1. cubic FeRh3 in Pm-3m, #221: r²SCAN highest magnetic moment on any atom 3.38 Bohr magnetons, volume magnetization μ_0M 0.91 T, absolute DOS spin polarization at E_F 15 %, FM stabilisation energy against the most favourable competing order 11.6 meV per magnetic atom
2. AgAuF4 in C2/m: r²SCAN formation energy -1.3 eV atom⁻¹
3. tetragonal CuWAl6 in P4/mmm, #123: EAM (force field) atomic volume 16 Å^3/atom
4. tetragonal Rb2BeGeO4 in I-4, #82: r²SCAN calculated E_gap 4.8 eV